* trigonal KGaPH (space group No. 156): r2SCAN meta-GGA C_v(50 K) 23.6 J/(mol K), C_v(100 K) 46.0 J/(mol K), C_v(200 K) 65.6 J/(mol K), C_v(298 K) 75.2 J/(mol K), C_v(600 K) 88.8 J/(mol K), C_v(1000 K) 94.8 J/(mol K)
* rhombohedral barium niobium oxide Ba₂Nb₁₅O₃₂ (space group No. 148): r2SCAN meta-GGA C_v(50 K) 137 J/(mol K), C_v(100 K) 377 J/(mol K), C_v(200 K) 755 J/(mol K), C_v(298 K) 951 J/(mol K), C_v(600 K) 1137 J/(mol K), C_v(1000 K) 1191 J/(mol K)
* PN2H (space group P2/c): r2SCAN meta-GGA C_v(50 K) 3.6 J/(mol K), C_v(100 K) 13.2 J/(mol K), C_v(200 K) 32.4 J/(mol K), C_v(298 K) 47.2 J/(mol K), C_v(600 K) 72.4 J/(mol K), C_v(1000 K) 84.8 J/(mol K)
* Ca6GeO8 (space group Fm-3m): r2SCAN meta-GGA C_v(50 K) 26 J/(mol K), C_v(100 K) 108 J/(mol K), C_v(200 K) 243 J/(mol K), C_v(298 K) 303 J/(mol K), C_v(600 K) 354 J/(mol K), C_v(1000 K) 366 J/(mol K)
* rhombohedral potassium erbium oxide KErO₂ (space group No. 166): r2SCAN meta-GGA C_v(50 K) 17.6 J/(mol K), C_v(100 K) 43.2 J/(mol K), C_v(200 K) 73.6 J/(mol K), C_v(298 K) 85.6 J/(mol K), C_v(600 K) 96.0 J/(mol K), C_v(1000 K) 98.4 J/(mol K)
* trigonal magnesium iron iridium oxide MgFeIrO₆ (space group No. 163): r2SCAN+U C_v(50 K) 17.1 J/(mol K), C_v(100 K) 56.7 J/(mol K), C_v(200 K) 127.8 J/(mol K), C_v(298 K) 167.4 J/(mol K), C_v(600 K) 207.0 J/(mol K), C_v(1000 K) 217.8 J/(mol K)
* rhombohedral Ca₂P₂Se₆ (space group No. 148): r2SCAN+rVV10 C_v(50 K) 80 J/(mol K), C_v(100 K) 151 J/(mol K), C_v(200 K) 207 J/(mol K), C_v(298 K) 227 J/(mol K), C_v(600 K) 243 J/(mol K), C_v(1000 K) 247 J/(mol K)
* K2NiVS4 (space group Fddd): r2SCAN+rVV10 C_v(50 K) 61.6 J/(mol K), C_v(100 K) 115.2 J/(mol K), C_v(200 K) 162.4 J/(mol K), C_v(298 K) 180.0 J/(mol K), C_v(600 K) 194.4 J/(mol K), C_v(1000 K) 197.6 J/(mol K)